Calculated properties

HSE06 gives ordered Mg₀.₂₅Hg₀.₇₅Te [No. 121] a calculated band gap of 0.80 eV.

r²SCAN+rVV10 predicts that melt-quenched amorphous Zr₀.₉₃Y₀.₀₇O₁.₉₆₅ (remark: a learned potential made the glass) has an optical relative permittivity ε_opt of 4.74 and a static dielectric constant of 25.0.

r²SCAN gives La₃IrGa [No. 12] an electric field gradient Vzz at Ga of 5.53 ×10²¹ V/m², a quadrupole asymmetry parameter for gallium of 0.37, a Ga quadrupolar coupling constant CQ (absolute value) of 22.9 MHz and a highest zero-field quadrupole resonance frequency of the Ga nuclei of 11.7 MHz.

r²SCAN with HSE06 band edges gives Si on Al's site in Al2MoO6 [P42/mnm] (remark: further charges may be stable) a number of unpaired electrons (q = +1) of 0.00 and a number of unpaired electrons (q = 0) of 1.